First-principles data

Q: What does PBEsol on HSE06 bands + SOC give for rock-salt CdS (Fm-3m) (remark: doubtful)?
A: The electron mobility (directional average, 300 K) is 194.8 cm²/(V s), the electron mobility along the stress direction at room temperature is 194.8 cm²/(V s) and the mean electron mobility transverse to the applied stress at room temperature is 194.8 cm²/(V s).
As measured, CdS (P63mc) has an electron mobility of 0.034 m²/(V s) (300 K, pure).

Task: estimate the HSE06 result for MgVP$_4$O$_{12}$ (C2/c).
Answer: magnitude of the largest V magnetic moment within atomic spheres 2.25 Bohr magnetons

Task: estimate the r²SCAN result for Rb$_3$GeF$_7$ (P4/mbm).
Answer: energy above the convex hull 0.0 meV atom⁻¹, energy of cohesion 4.10 eV per atom and calculated density 4.07 g/cc

Task: estimate the r²SCAN result for MgHgS$_2$ (Cm) (-1% equibiaxial strain in (001)).
Answer: elastic strain energy 1.010 meV atom⁻¹ and mean in-plane stress (negative in compression) -0.648 GPa

Q: What does r²SCAN+rVV10 give for Cs$_4$KPu$_3$Cl$_{12}$ (Im$\bar{3}$m)?
A: The net magnetization is 0.28 T and the spin polarization at the Fermi level is 100 %.

Q: What does PET-OMat-S (machine-learned potential) give for K2InTlI6 (R3)?
A: The mean atomic volume is 47.4 Å^3/atom.

Q: What does r²SCAN give for Mg$_2$GeO$_4$ (Imma)?
A: The electron effective mass along b is 0.31 mₑ, the conduction-band effective mass along c is 0.35 mₑ and the effective mass of electrons along the crystallographic a axis is 0.37 mₑ.

Q: What does r²SCAN give for CsKPdC2 (C2/m)?
A: The net magnetization is 0.00 Bohr magnetons per atom.

Q: What does r²SCAN give for Ca$_2$MgAg$_3$Sn$_4$ (P$\bar{4}$m2)?
A: The calculated band gap is 0.00 eV.

Task: estimate the anisotropic Eliashberg theory in r²SCAN result for Nb$_6$InSi (F4$_1$32).
Answer: T$_c$ (anisotropic Eliashberg, r2SCAN) 22.1 K

Q: What does LAK give for C2MgN2Se2 (P21/c) (at 1.5 GPa)?
A: The calculated minimum vertical band gap is 3.487 eV.

Q: What does r²SCAN give for gold incorporated on the copper sublattice in MgPdCuO$_4$ (Imma) (on 1 of 4 sublattice sites)?
A: The ΔE$_{sub}$ is 2.70 eV.

Q: What does r²SCAN give for the (101) surface of CaNiGe (P4/nmm) (ending in Ge over Ni)?
A: The azimuthally averaged tensile surface stress is 0.2 N/m.

Task: estimate the r²SCAN+rVV10 result for C2/c Ta$_2$O$_5$(100) on a C2/c SnNb$_2$O$_6$(100) substrate.
Answer: work of separation 0.50 J/m^2, d$_{min}$ (film–substrate) 2.55 angstrom and interfacial dipole 0.44 eV

Q: What does r²SCAN+U+rVV10 give for 1T-VCl$_2$ (at a temperature of 600 K)?
A: The median heat-carrier MFP is 15 nm, the median group velocity of heat-carrying phonons is 2.7 km s⁻¹ and the thermal-conductivity-weighted median phonon lifetime is 4.6 ps.

Task: estimate the r²SCAN result for BaSr$_3$Ca$_9$ (Cc).
Answer: Ba 5p PDOS per atom integrated over occupied states 6.0 and band center ε_5p − E$_F$ of occupied Ba states -14.42 eV